First-principles data

| compound | space group | theory | remark | result |
|---|---|---|---|---|
| WICl₃ | C2/m | r²SCAN+U+rVV10 | - | unit cell volume 568.4 Å³; number of formula units Z 4 |
| manganese zinc sulfide MnZnS₂ | Cm | PET-OMat-S (machine-learned potential) | - | unit cell volume (8 atoms) 169.6 Å³ |
| ZnCd₂S₂Se | Imm2 | Stillinger-Weber (force field) | - | unit cell volume 289.4 Å³; number of atoms in the cell 12; volume per atom 24.12 Å³ |
| hexagonal gallium monosulfide | - | PBEsol+D3(BJ) | - | unit cell volume 165.0 Å³; number of atoms in the cell 8 |
| zinc(II) selenide | P6₃/mmc | PET-OMAD-S+D3(BJ) (machine-learned potential) | - | unit cell volume 71.25 Å³; number of formula units Z 2 |
| In-Sn compound In₃Sn | Pmmn | PET-OMAD-S (machine-learned potential) | doubtful: it relaxed to a cell whose proportions differ from the given one's by over 8% | unit cell volume (Z = 2) 207.4 Å³ |
| Rb-Cu-Au-Bi compound Rb₃CuAu₂Bi₂ | C2/m | r²SCAN+rVV10 | - | unit cell volume (16 atoms) 516.0 Å³ |
| cubic double perovskite Pb₂ScSbO₆ | - | GGA-PBE | - | unit cell volume (Z = 4) 549.6 Å³ |